First-principles data

Task: estimate the r2SCAN+SOC result for SrSnTe2 (space group P4/mmm) (remark: The undoped crystal's own electrons and holes change the coefficient by 10 μV/K or more up to 10¹⁸ per cm³ at 600 K and up to 10¹⁹ at 900 K, and the second set's often at heavier doping and lower temperature too. Those values hang on the gap, and on giving electrons and holes the same relaxation time. r2SCAN usually makes a gap too narrow. HSE06 gives these bands a gap of 0.50 eV).
Answer: S_undoped(300 K) 113 μV/K, S_undoped(600 K) 77 μV/K and S_undoped(900 K) 45 μV/K

Q: What does r2SCAN+D3(BJ)-ATM give for monoclinic F4O2OsRb2 (space group C2/m) (+0.75% shear strain between [010] and [100])?
A: The lowest Γ-point phonon frequency excluding acoustic modes (imaginary reported as negative) is 72.00 1/cm, the average electronic part of the relative permittivity is 2.573 and the n_∞ (orientational average) is 1.604.

Q: What does DFT-HSE06 give for orthorhombic AlAs3GaIn2N (space group Pmm2)?
A: The lowest Γ-point phonon frequency excluding acoustic modes (imaginary reported as negative) is -42.48 1/cm.

Task: estimate the DFT-r2SCAN result for a dilute Si solute in Ba2In (space group Pnma) (remark: it replaces In).
Answer: ΔH_soln (at solute saturation) 0.16 eV and solute-induced volume change -10.3 Å³ per solute atom

Q: What does r2SCAN+U give for tetragonal Cu2La3LuO8 (space group P4mm)?
A: The computed bandgap energy is 0.63 eV.

Task: estimate the r2SCAN+U+rVV10 result for VO(HPO4)·4H2O (space group P-1).
Answer: ΔE_hull 3 meV per atom and theoretical density 2.34 g/cm3

Q: What does r2SCAN+rVV10 give for Na(110) on NiSi(111) (MnP structure)?
A: The interfacial work of separation is 1.47 J/m², the adhesion work (no more than twice the surface energy of the metal) is 0.53 J/m², the contact angle is 0 degrees and the interface spacing is 1.97 Å.

Task: estimate the DFT-HSE06 result for monoclinic CaCeCuS4 (space group P2_1/m).
Answer: highest Ce on-site moment magnitude within atom-centered spheres 0.76 μB

Task: estimate the r2SCAN shifted to the HSE06 gap result for monoclinic ClGeO4Pa (space group C2/m).
Answer: refractive index n (λ → ∞) 1.97, high-frequency dielectric constant ε_∞ 3.89, refractive index at a wavelength of 589 nm 2.02, zero-frequency electronic birefringence Δn(0) 0.110, Δn(589 nm) 0.127 and ν_d 25

Q: What does DFT-r2SCAN give for hexagonal IrMgSc (space group P-62m)?
A: The Sc 3d partial density of states at the Fermi level per eV per Sc atom is 0.54 and the Ir 5d partial density of states at the Fermi level per eV per Ir atom is 0.25.

Task: estimate the DFT-r2SCAN result for cubic CCr3Sn (space group Pm-3m).
Answer: maximum local magnetic moment 2.46 μB, magnetic polarization J 0.00 T, magnitude of the spin polarisation of the Fermi-level density of states 0.00 % and energy advantage of parallel spin alignment over the best alternative arrangement -29.8 meV per magnetic atom

Q: What does DFT-r2SCAN give for tetragonal BaSn2Zn2 (space group I4/mmm)?
A: The mean Bader effective charge Q_B of Ba is 1.28 e, the mean Bader effective charge Q_B of Zn is -0.05 e and the mean Bader effective charge Q_B of Sn is -0.58 e.